[HSE06 + SOC] InAsP (P fraction 0.4375)/InAlAs (In fraction 0.8125), strained to In0.875Ga0.125As (001): electron barrier from the first layer into the second = 0.044 eV, hole barrier from the first layer into the second = -0.061 eV, calculated first layer's gap = 0.695 eV, calculated second layer's gap = 0.679 eV